Simulation summary

Q: What does HSE06 with spin–orbit coupling give for free carriers (electrons) in SnCdAg2S4 [Pm]?
A: The Seebeck coefficient at 600 K (doping 1e+18 per cm³) is -320 μV/K, the Seebeck coefficient at 600 K (doping 1e+19 per cm³) is -180 μV/K and the Seebeck coefficient at 600 K (doping 1e+20 per cm³) is -71 μV/K.

Task: estimate the HSE06 with spin–orbit coupling result for holes in Bi3AsS6 [Cmc21].
Answer: Seebeck coefficient at 600 K (doping 1e+18 per cm³) 721 μV/K, Seebeck coefficient at 600 K (doping 1e+19 per cm³) 523 μV/K, Seebeck coefficient at 600 K (doping 1e+20 per cm³) 325 μV/K and Seebeck coefficient at 600 K (doping 1e+21 per cm³) 127 μV/K

Task: estimate the HSE06 with spin–orbit coupling result for holes in YIn3S6 [P21/m].
Answer: Seebeck coefficient at 600 K (doping 1e+18 per cm³) 671 μV/K, Seebeck coefficient at 600 K (doping 1e+19 per cm³) 473 μV/K, Seebeck coefficient at 600 K (doping 1e+20 per cm³) 276 μV/K and Seebeck coefficient at 600 K (doping 1e+21 per cm³) 82 μV/K

Task: estimate the HSE06 with spin–orbit coupling result for free carriers (electrons) in Dion–Jacobson perovskite Nb3Sr2RbO10.
Answer: Seebeck coefficient at 600 K (doping 1e+18 per cm³) -491 μV/K, Seebeck coefficient at 600 K (doping 1e+19 per cm³) -293 μV/K and Seebeck coefficient at 600 K (doping 1e+20 per cm³) -101 μV/K

Q: What does HSE06 with spin–orbit coupling give for holes in InAsSe3 [C2/m]?
A: The Seebeck coefficient at 600 K (doping 1e+18 per cm³) is 644 μV/K, the Seebeck coefficient at 600 K (doping 1e+19 per cm³) is 448 μV/K, the Seebeck coefficient at 600 K (doping 1e+20 per cm³) is 248 μV/K and the Seebeck coefficient at 600 K (doping 1e+21 per cm³) is 61 μV/K.

Task: estimate the HSE06 with spin–orbit coupling result for valence-band holes in SnBeAg2Se4 [I-4].
Answer: Seebeck coefficient at 600 K (doping 1e+18 per cm³) 636 μV/K, Seebeck coefficient at 600 K (doping 1e+19 per cm³) 440 μV/K, Seebeck coefficient at 600 K (doping 1e+20 per cm³) 258 μV/K and Seebeck coefficient at 600 K (doping 1e+21 per cm³) 123 μV/K

Task: estimate the r2SCAN with spin–orbit coupling result for free carriers (electrons) in IrSbAs [P2_1/c] (remark: The undoped crystal's own electrons and holes change the coefficient by 10 μV/K or more up to 10¹⁹ per cm³ at 900 K, and the second set's often at heavier doping and lower temperature too. Those values hang on the gap, and on giving electrons and holes the same relaxation time. r2SCAN usually makes a gap too narrow. HSE06 gives these bands a gap of 1.22 eV).
Answer: Seebeck coefficient at 600 K (doping 1e+18 per cm³) -667 μV/K, Seebeck coefficient at 600 K (doping 1e+19 per cm³) -473 μV/K, Seebeck coefficient at 600 K (doping 1e+20 per cm³) -299 μV/K and Seebeck coefficient at 600 K (doping 1e+21 per cm³) -157 μV/K

Q: What does r2SCAN with spin–orbit coupling give for free carriers (electrons) in HgAg2SiSeS3 [Cm] (remark: The undoped crystal's own electrons and holes change the coefficient by 10 μV/K or more up to 10¹⁸ per cm³ at 900 K, and the second set's often at heavier doping and lower temperature too. Those values hang on the gap, and on giving electrons and holes the same relaxation time. r2SCAN usually makes a gap too narrow. HSE06 gives these bands a gap of 1.33 eV)?
A: The Seebeck coefficient at 600 K (doping 1e+18 per cm³) is -374 μV/K, the Seebeck coefficient at 600 K (doping 1e+19 per cm³) is -190 μV/K and the Seebeck coefficient at 600 K (doping 1e+20 per cm³) is -72 μV/K.

Task: estimate the r2SCAN with spin–orbit coupling result for free carriers (electrons) in PdK2C2 [P-3m1].
Answer: Seebeck coefficient at 600 K (doping 1e+18 per cm³) -588 μV/K, Seebeck coefficient at 600 K (doping 1e+19 per cm³) -391 μV/K, Seebeck coefficient at 600 K (doping 1e+20 per cm³) -202 μV/K and Seebeck coefficient at 600 K (doping 1e+21 per cm³) -65 μV/K

Q: What does HSE06 with spin–orbit coupling give for valence-band holes in BiLaF6 [Amm2]?
A: The Seebeck coefficient at 600 K (doping 1e+18 per cm³) is 774 μV/K, the Seebeck coefficient at 600 K (doping 1e+19 per cm³) is 575 μV/K, the Seebeck coefficient at 600 K (doping 1e+20 per cm³) is 377 μV/K and the Seebeck coefficient at 600 K (doping 1e+21 per cm³) is 180 μV/K.

Task: estimate the r2SCAN with spin–orbit coupling result for electrons in Sr2NI [R-3m].
Answer: Seebeck coefficient at 600 K (doping 1e+18 per cm³) -615 μV/K, Seebeck coefficient at 600 K (doping 1e+19 per cm³) -418 μV/K, Seebeck coefficient at 600 K (doping 1e+20 per cm³) -227 μV/K and Seebeck coefficient at 600 K (doping 1e+21 per cm³) -80 μV/K

Q: What does HSE06 with spin–orbit coupling give for valence-band holes in GaGeF5 [Immm]?
A: The Seebeck coefficient at 600 K (doping 1e+18 per cm³) is 748 μV/K, the Seebeck coefficient at 600 K (doping 1e+19 per cm³) is 550 μV/K, the Seebeck coefficient at 600 K (doping 1e+20 per cm³) is 352 μV/K and the Seebeck coefficient at 600 K (doping 1e+21 per cm³) is 162 μV/K.

Q: What does r2SCAN with spin–orbit coupling give for free carriers (electrons) in Li3As [P6_3/mmc] (remark: The undoped crystal's own electrons and holes change the coefficient by 10 μV/K or more up to 10¹⁸ per cm³ at 900 K, and the second set's often at heavier doping and lower temperature too. Those values hang on the gap, and on giving electrons and holes the same relaxation time. r2SCAN usually makes a gap too narrow. HSE06 gives these bands a gap of 1.08 eV)?
A: The Seebeck coefficient at 600 K (doping 1e+18 per cm³) is -492 μV/K, the Seebeck coefficient at 600 K (doping 1e+19 per cm³) is -297 μV/K and the Seebeck coefficient at 600 K (doping 1e+20 per cm³) is -123 μV/K.

Q: What does r2SCAN with spin–orbit coupling give for electrons in ZrTe [P-6m2] (remark: The undoped crystal's own electrons and holes change the coefficient by 10 μV/K or more up to 10²⁰ per cm³ at 300 K, up to 10²¹ at 600 K and up to 10²¹ at 900 K, and the second set's often at heavier doping and lower temperature too. Those values, of which some even have their sign reversed, hang on the overlap, and on giving electrons and holes the same relaxation time. r2SCAN can close a real gap. HSE06 gives these bands no gap)?
A: The Seebeck coefficient at 600 K (doping 1e+18 per cm³) is 41 μV/K, the Seebeck coefficient at 600 K (doping 1e+19 per cm³) is 40 μV/K, the Seebeck coefficient at 600 K (doping 1e+20 per cm³) is 26 μV/K and the Seebeck coefficient at 600 K (doping 1e+21 per cm³) is -100 μV/K.

Task: estimate the HSE06 with spin–orbit coupling result for free carriers (electrons) in ScZnF5 [C2/c].
Answer: Seebeck coefficient at 600 K (doping 1e+18 per cm³) -537 μV/K, Seebeck coefficient at 600 K (doping 1e+19 per cm³) -341 μV/K, Seebeck coefficient at 600 K (doping 1e+20 per cm³) -162 μV/K and Seebeck coefficient at 600 K (doping 1e+21 per cm³) -25 μV/K

Q: What does r2SCAN with spin–orbit coupling give for electrons in tetragonal YNbO4 [I41/a]?
A: The Seebeck coefficient at 600 K (doping 1e+18 per cm³) is -798 μV/K, the Seebeck coefficient at 600 K (doping 1e+19 per cm³) is -600 μV/K, the Seebeck coefficient at 600 K (doping 1e+20 per cm³) is -402 μV/K and the Seebeck coefficient at 600 K (doping 1e+21 per cm³) is -205 μV/K.

Task: estimate the HSE06 with spin–orbit coupling result for free carriers (electrons) in PdCs2As2 [Cmcm].
Answer: Seebeck coefficient at 600 K (doping 1e+18 per cm³) -682 μV/K, Seebeck coefficient at 600 K (doping 1e+19 per cm³) -484 μV/K, Seebeck coefficient at 600 K (doping 1e+20 per cm³) -289 μV/K and Seebeck coefficient at 600 K (doping 1e+21 per cm³) -110 μV/K

Q: What does r2SCAN with spin–orbit coupling give for valence-band holes in V2SrF12 [P-4m2] (remark: The holes are so heavy that they may hop rather than move in bands, which the calculation assumes)?
A: The Seebeck coefficient at 600 K (doping 1e+18 per cm³) is 891 μV/K, the Seebeck coefficient at 600 K (doping 1e+19 per cm³) is 693 μV/K, the Seebeck coefficient at 600 K (doping 1e+20 per cm³) is 495 μV/K and the Seebeck coefficient at 600 K (doping 1e+21 per cm³) is 302 μV/K.

Task: estimate the HSE06 with spin–orbit coupling result for valence-band holes in PtTaS5 [Cmcm].
Answer: Seebeck coefficient at 600 K (doping 1e+18 per cm³) 3 μV/K, Seebeck coefficient at 600 K (doping 1e+19 per cm³) 3 μV/K, Seebeck coefficient at 600 K (doping 1e+20 per cm³) 4 μV/K and Seebeck coefficient at 600 K (doping 1e+21 per cm³) 11 μV/K

Task: estimate the HSE06 with spin–orbit coupling result for valence-band holes in Zn2CdSe3 [Cc].
Answer: Seebeck coefficient at 600 K (doping 1e+18 per cm³) 600 μV/K, Seebeck coefficient at 600 K (doping 1e+19 per cm³) 403 μV/K, Seebeck coefficient at 600 K (doping 1e+20 per cm³) 217 μV/K and Seebeck coefficient at 600 K (doping 1e+21 per cm³) 86 μV/K

Q: What does HSE06 with spin–orbit coupling give for holes in Hf3ZrO8 [P-1]?
A: The Seebeck coefficient at 600 K (doping 1e+18 per cm³) is 752 μV/K, the Seebeck coefficient at 600 K (doping 1e+19 per cm³) is 553 μV/K, the Seebeck coefficient at 600 K (doping 1e+20 per cm³) is 355 μV/K and the Seebeck coefficient at 600 K (doping 1e+21 per cm³) is 159 μV/K.

Task: estimate the r2SCAN with spin–orbit coupling result for valence-band holes in zircon-type VYO4.
Answer: Seebeck coefficient at 600 K (doping 1e+18 per cm³) 818 μV/K, Seebeck coefficient at 600 K (doping 1e+19 per cm³) 620 μV/K, Seebeck coefficient at 600 K (doping 1e+20 per cm³) 423 μV/K and Seebeck coefficient at 600 K (doping 1e+21 per cm³) 234 μV/K

Task: estimate the HSE06 with spin–orbit coupling result for free carriers (electrons) in Mg3Si9B36C [R3m].
Answer: Seebeck coefficient at 600 K (doping 1e+18 per cm³) -578 μV/K, Seebeck coefficient at 600 K (doping 1e+19 per cm³) -380 μV/K, Seebeck coefficient at 600 K (doping 1e+20 per cm³) -194 μV/K and Seebeck coefficient at 600 K (doping 1e+21 per cm³) -63 μV/K

Task: estimate the HSE06 with spin–orbit coupling result for free carriers (electrons) in InGeO3 [P-31m].
Answer: Seebeck coefficient at 600 K (doping 1e+18 per cm³) -413 μV/K, Seebeck coefficient at 600 K (doping 1e+19 per cm³) -222 μV/K and Seebeck coefficient at 600 K (doping 1e+20 per cm³) -75 μV/K

Task: estimate the HSE06 with spin–orbit coupling result for free carriers (electrons) in orthorhombic perovskite ZrSrO3 [Pnma].
Answer: Seebeck coefficient at 600 K (doping 1e+18 per cm³) -638 μV/K, Seebeck coefficient at 600 K (doping 1e+19 per cm³) -441 μV/K, Seebeck coefficient at 600 K (doping 1e+20 per cm³) -258 μV/K and Seebeck coefficient at 600 K (doping 1e+21 per cm³) -113 μV/K

Task: estimate the HSE06 with spin–orbit coupling result for holes in CuGeON [Pmc21].
Answer: Seebeck coefficient at 600 K (doping 1e+18 per cm³) 639 μV/K, Seebeck coefficient at 600 K (doping 1e+19 per cm³) 441 μV/K, Seebeck coefficient at 600 K (doping 1e+20 per cm³) 245 μV/K and Seebeck coefficient at 600 K (doping 1e+21 per cm³) 71 μV/K

Task: estimate the r2SCAN with spin–orbit coupling result for electrons in monoclinic CoSb2 [P21/c] (remark: The undoped crystal's own electrons and holes change the coefficient by 10 μV/K or more up to 10²¹ per cm³ at 300 K, up to 10²¹ at 600 K and up to 10²¹ at 900 K, and the second set's often at heavier doping and lower temperature too. Those values, of which some even have their sign reversed, hang on the overlap, and on giving electrons and holes the same relaxation time. HSE06 gives these bands no gap).
Answer: Seebeck coefficient at 600 K (doping 1e+18 per cm³) -1 μV/K, Seebeck coefficient at 600 K (doping 1e+19 per cm³) -3 μV/K, Seebeck coefficient at 600 K (doping 1e+20 per cm³) -23 μV/K and Seebeck coefficient at 600 K (doping 1e+21 per cm³) -96 μV/K

Task: estimate the r2SCAN with spin–orbit coupling result for holes in YIr4B4 [P42/n] (remark: The undoped crystal's own electrons and holes change the coefficient by 10 μV/K or more up to 10²¹ per cm³ at 300 K, up to 10²¹ at 600 K and up to 10²¹ at 900 K, and the second set's often at heavier doping and lower temperature too. Those values hang on the overlap, and on giving electrons and holes the same relaxation time. r2SCAN can close a real gap. HSE06 gives these bands no gap).
Answer: Seebeck coefficient at 600 K (doping 1e+18 per cm³) 10 μV/K, Seebeck coefficient at 600 K (doping 1e+19 per cm³) 10 μV/K, Seebeck coefficient at 600 K (doping 1e+20 per cm³) 10 μV/K and Seebeck coefficient at 600 K (doping 1e+21 per cm³) 7 μV/K

Task: estimate the HSE06 with spin–orbit coupling result for holes in kesterite Cu2ZnGeS4 [I-4].
Answer: Seebeck coefficient at 600 K (doping 1e+18 per cm³) 683 μV/K, Seebeck coefficient at 600 K (doping 1e+19 per cm³) 486 μV/K, Seebeck coefficient at 600 K (doping 1e+20 per cm³) 294 μV/K and Seebeck coefficient at 600 K (doping 1e+21 per cm³) 125 μV/K

Task: estimate the HSE06 with spin–orbit coupling result for free carriers (electrons) in monoclinic ZnAs2.
Answer: Seebeck coefficient at 600 K (doping 1e+18 per cm³) -407 μV/K, Seebeck coefficient at 600 K (doping 1e+19 per cm³) -230 μV/K, Seebeck coefficient at 600 K (doping 1e+20 per cm³) -142 μV/K and Seebeck coefficient at 600 K (doping 1e+21 per cm³) -68 μV/K

Task: estimate the r2SCAN with spin–orbit coupling result for free carriers (electrons) in BiSr4NTe [I4mm] (remark: The undoped crystal's own electrons and holes change the coefficient by 10 μV/K or more up to 10¹⁸ per cm³ at 900 K, and the second set's often at heavier doping and lower temperature too. Those values hang on the gap, and on giving electrons and holes the same relaxation time. r2SCAN usually makes a gap too narrow. HSE06 gives these bands a gap of 0.94 eV).
Answer: Seebeck coefficient at 600 K (doping 1e+18 per cm³) -460 μV/K, Seebeck coefficient at 600 K (doping 1e+19 per cm³) -267 μV/K and Seebeck coefficient at 600 K (doping 1e+20 per cm³) -106 μV/K

Q: What does HSE06 with spin–orbit coupling give for valence-band holes in BiCa2Ba2SbS [I4mm]?
A: The Seebeck coefficient at 600 K (doping 1e+18 per cm³) is 476 μV/K, the Seebeck coefficient at 600 K (doping 1e+19 per cm³) is 295 μV/K, the Seebeck coefficient at 600 K (doping 1e+20 per cm³) is 124 μV/K and the Seebeck coefficient at 600 K (doping 1e+21 per cm³) is 31 μV/K.